At the r²SCAN level, a neutral Ga vacancy defect (Vac<sub>Ga</sub>) (12-fold site) in CoGa<sub>5</sub>U [P4/mmm] (simulation box of 28 atoms) shows a density of electronic states g(E) within roughly 0.4 eV on either side of the Fermi level of 0.548 states/eV per atom, a near-E<sub>F</sub> spin polarization of 25.35 %, a total magnetic moment per cell of 7.677 Bohr magnetons and a largest atomic spin magnetic moment of 2.078 Bohr magnetons. At the HSE level, Ag at the Al position (Ag<sub>Al</sub>) (site 4 of 4) in Al<sub>8</sub>Mo<sub>3</sub> [C2/m] (1 of 24 replaced) shows a density of electronic states g(E) within roughly 0.4 eV on either side of the Fermi level of 0.189 states/eV per atom. At the HSE level, AlGa<sub>2</sub>InNP<sub>3</sub> [Pmm2] shows a density of electronic states g(E) within roughly 0.4 eV on either side of the Fermi level of 0.019 states/eV per atom. According to r²SCAN, AuCo<sub>6</sub>In<sub>4</sub>Pd [P3m1] has a density of electronic states g(E) within roughly 0.4 eV on either side of the Fermi level of 0.568 states/eV per atom, a near-E<sub>F</sub> spin polarization of -48.13 % and a largest atomic spin magnetic moment of 2.189 Bohr magnetons. At the HSE06+D3(BJ) level, In at the Mo position (In<sub>Mo</sub>) in Mo<sub>2</sub>Se<sub>8</sub>TaW [Imm2] (1 of 4 replaced) shows a density of electronic states g(E) within roughly 0.4 eV on either side of the Fermi level of 0.412 states/eV per atom. At the optB88-vdW level, ordered Hf<sub>0.75</sub>Zr<sub>1.25</sub>S [Cm] shows a density of electronic states g(E) within roughly 0.4 eV on either side of the Fermi level of 0.431 states/eV per atom. At the LDA+SOC level, CoCsS<sub>3</sub>Yb [Cmcm] (remark: 4f moments left out) shows a density of electronic states g(E) within roughly 0.4 eV on either side of the Fermi level of 0.695 states/eV per atom, a largest atomic spin magnetic moment of 0.527 Bohr magnetons and a largest single-atom μ<sub>orb</sub> (magnitude) of 0.059 Bohr magnetons. According to GGA-PBEsol, Cr<sub>3</sub>Cu<sub>2</sub>S<sub>8</sub>Ta [R-3m] (remark: not the ground state) has a density of electronic states g(E) within roughly 0.4 eV on either side of the Fermi level of 0.313 states/eV per atom, a near-E<sub>F</sub> spin polarization of 23.52 %, a G<sub>H</sub> of 39.79 GPa, an E<sub>Hill</sub> of 104.7 GPa, a stiffness matrix element C11 of 164.5 GPa and a stiffness matrix element C12 of 80.75 GPa. At the SOGGA level, FeMo<sub>4</sub>Ta<sub>5</sub> [P4/mmm] shows a density of electronic states g(E) within roughly 0.4 eV on either side of the Fermi level of 0.696 states/eV per atom, a near-E<sub>F</sub> spin polarization of 6.39 % and a largest atomic spin magnetic moment of 1.028 Bohr magnetons. According to BEEF-vdW, MoTa<sub>2</sub> [P4/mmm] has a density of electronic states g(E) within roughly 0.4 eV on either side of the Fermi level of 0.987 states/eV per atom. According to r²SCAN, As at the Ge position (As<sub>Ge</sub>) (next to 2 Ge, 3 Si and 5 W) in Ge<sub>5</sub>MoSi<sub>5</sub>W<sub>4</sub> [P1] (1 of 10 replaced) has a density of electronic states g(E) within roughly 0.4 eV on either side of the Fermi level of 0.166 states/eV per atom. At the r2SCAN+SOC level, Ag<sub>2</sub>Pd<sub>3</sub>Sn [P2/m] shows a density of electronic states g(E) within roughly 0.4 eV on either side of the Fermi level of 0.289 states/eV per atom. According to DFT-LDA, WMoRuRh [P4mm] (3 + 3 superlattice) has a density of electronic states g(E) within roughly 0.4 eV on either side of the Fermi level of 0.808 states/eV per atom. According to AM05, Co<sub>4</sub>CuNi [P-6] has a density of electronic states g(E) within roughly 0.4 eV on either side of the Fermi level of 1.053 states/eV per atom, a near-E<sub>F</sub> spin polarization of -67.30 % and a largest atomic spin magnetic moment of 1.631 Bohr magnetons. At the HSE06+D3(BJ) level, Sb substituting for Se (site 4 of 5) in HfPt3Se5Te3 [P3m1] (1 in 15) shows a density of electronic states g(E) within roughly 0.4 eV on either side of the Fermi level of 0.199 states/eV per atom. At the GGA-PBEsol level, vanadium at the Nb position in A15 InNb<sub>3</sub> (1 of 24 replaced) shows a density of electronic states g(E) within roughly 0.4 eV on either side of the Fermi level of 1.324 states/eV per atom. At the GGA-PBEsol level, neutral antisite Co on the La sublattice (Co<sub>La</sub>) in CoLa<sub>2</sub>MgY [P4/mmm] (simulation box of 30 atoms) shows a density of electronic states g(E) within roughly 0.4 eV on either side of the Fermi level of 1.163 states/eV per atom, a near-E<sub>F</sub> spin polarization of -5.66 %, a total magnetic moment per cell of 0.635 Bohr magnetons and a largest atomic spin magnetic moment of 1.399 Bohr magnetons. According to r²SCAN, a neutral Mg vacancy defect (Vac<sub>Mg</sub>) in BaCaMg [I4mm] (simulation box of 27 atoms) has a density of electronic states g(E) within roughly 0.4 eV on either side of the Fermi level of 1.072 states/eV per atom. At the rMS-RPBEl level, a neutral Ag vacancy defect (Vac<sub>Ag</sub>) (6-fold site) in Ag<sub>4</sub>Al<sub>7</sub>Ca<sub>3</sub> [P-1] (simulation box of 28 atoms) shows a density of electronic states g(E) within roughly 0.4 eV on either side of the Fermi level of 0.378 states/eV per atom.